DFT results

When free holes in WSr3N4 in No. 31 is calculated with HSE06+SOC, the maximum PF/τ at 300 K is 8.3 ×10¹⁰ W/(m K² s), the maximum PF/τ at 600 K is 20 ×10¹⁰ W/(m K² s) and the maximum PF/τ at 900 K is 24 ×10¹⁰ W/(m K² s).

We ran HSEsol on the (001) surface of V3B3C in No. 63 (5.9 Å thick film) and found that its work function φ is 4.66 eV.

We ran DFT-r2SCAN on KCuCdF6 in Imma and found that its calculated E_g (direct) is 1.47 eV.

We ran PET-OMAD-S (machine-learned potential) on TiHf3P4 in No. 156 and found that its cell volume per atom is 16.9 A^3/atom.